First-principles data

## Ga2TeSe [P-6m2]
ensemble Monte Carlo (on r2SCAN's valleys corrected by HSE06) results
mean electron velocity over the first 50 nm of travel (E = 20 kV/cm): 1.09 10⁷ cm/s
v_drift (electrons, F = 20 kV/cm): 1.021 10⁷ cm/s